First-principles data

r²SCAN+DMFT at 600 K with a fixed double counting predicts that B$_{4}$Fe (No. 58) (double counting: fixed, bands: r2scan, kelvin: 600) has a proportion of states on the magnetic ions at the poorer edge of the DMFT band gap, defined as 0 if the gap is absent or set by a broad band of 0.00 %.
PET-MAD-S 1.6 (machine-learned potential) predicts that NTiZr$_{2}$ (No. 71) (lattice fixed to that of HfZr$_{2}$N) (remark: without LO-TO splitting) has a highest Γ-point phonon frequency of 551 cm^-1.